Co₂FeSe₄ (No. 12) / r2SCAN / density: 6.67 g/cm³ / energy above competing phases: 64 meV/atom / cohesive energy: 3.76 eV/atom / states at Fermi level: 0.27 per eV per atom
amorphous Si57La43 oxynitride with 12% N / a learned potential / density: 4.376 g/cm³ / number density: 69.159 atoms/nm³ / mean coordination of the cations: 5.412
zinc-blende GaSb (F-43m) / r2SCAN / density: 5.516 g/cm³ / mean distance to the nearest neighbour: 2.655 Å / lattice constant a: 6.132 Å / mean distance from Sb to its 4 nearest neighbours: 2.655 Å [expt.: density = 5.619 g/cm³ (single crystal, 293 K), a = 6.095 Å (zincblende)]
As₄HfNbTi₄Zr₂ (No. 38) / r2SCAN / density: 7.599 g/cm³ / mean distance to the nearest neighbour: 2.692 Å / lattice constant a: 5.309 Å / lattice constant b: 5.309 Å / lattice constant c: 14.65 Å / mean distance from Hf to its 5 nearest neighbours: 2.756 Å
Ge₀.₀₈Si₀.₀₈Sb₀.₁₇Se₀.₆₇ glass / a learned potential / density: 4.334 g/cm³ / number density: 31.961 atoms/nm³
AlFe₃LiN₈Si₃ (No. 81) / r2SCAN / density: 4.05 g/cm³ / energy above competing phases: 93 meV/atom / cohesive energy: 5.31 eV/atom / states at Fermi level: 0.51 per eV per atom
VO₂F (vanadium dioxide fluoride) (No. 19) / r2SCAN / density: 3.15 g/cm³
AgHf₄Zn (No. 123) / r2SCAN / density: 12.28 g/cm³ / energy above competing phases: -1 meV/atom / cohesive energy: 5.12 eV/atom / states at Fermi level: 0.51 per eV per atom
CuNaO₆P₂ (No. 15) / r2SCAN / density: 3.38 g/cm³ / energy above competing phases: 63 meV/atom / cohesive energy: 4.91 eV/atom
Ir₂PY (No. 62) / r2SCAN / density: 12.81 g/cm³ / energy above competing phases: 178 meV/atom / cohesive energy: 6.35 eV/atom / states at Fermi level: 0.71 per eV per atom
Heusler AlPd₂Ti (No. 225) / r2SCAN / density: 7.976 g/cm³ / mean distance to the nearest neighbour: 2.689 Å / lattice constant a: 6.211 Å / mean distance from the Pd site to its 8 nearest neighbours: 2.689 Å
HfAlOxNy glass (Hf:Al = 80:20, O:N = 50:50) / r2SCAN+rVV10 (remark: a learned potential made the glass) / density: 9.02 g/cm³